{"formula": "Rb4HgPu3S8", "sg": "R-3m, no. 166", "xc": "r2SCAN+rVV10", "calculated band gap in the semiconducting spin channel [eV]": 1.55}
{"formula": "β-cerium disulfide", "xc": "r²SCAN", "calculated band gap in the semiconducting spin channel [eV]": 0.95}